Simulation summary

[GGA-PBE] HgCd5S3Se3 in Cm: unit cell volume (Z = 2) = 683.0 Å³, volume per atom = 28.46 Å³
[PET-OMat-S (machine-learned potential)] AlNaCs2Br6 in Fm-3m: unit cell volume (40 atoms) = 1360 Å³, volume per atom = 33.99 Å³